Simulation summary

Compound  Symmetry  Case  Functional  Remark  Result
C₅H₆S₄  C2/c  -  r2SCAN+rVV10  -  ΔE_hull 136 meV per atom; atomisation energy per atom 4.32 eV/atom; mass per unit volume 1.67 g/cc
ScAlTeO₆  P3̄1c  antisite Al on the Te sublattice (Al_Te)  r2SCAN with HSE06 band edges  further charges may be stable  trap level E_t − E_v (3−/2−) 2.45 eV; trap depth E_c − E_t (3−/2−) 2.84 eV